Simulation summary

We ran DFT-r2SCAN on tetragonal Gd2CaO3 (#139) and found that its unit cell volume is 171.1 Å³ and its number of atoms in the cell is 12.